Calculated properties

| crystal | symmetry | theory | mean interband ε2 from 800 to 2500 nm |
|---|---|---|---|
| tetragonal Ga5NiY | P4/mmm | r²SCAN | 30 |
| orthorhombic Al9Ni3Ca2 | Cmcm | r²SCAN | 22 |
| tetragonal Ru2NbY | P4/mmm | r²SCAN | 33 |
| monoclinic Bi2Cu2Sr | P2_1/m | r²SCAN+rVV10 | 20 |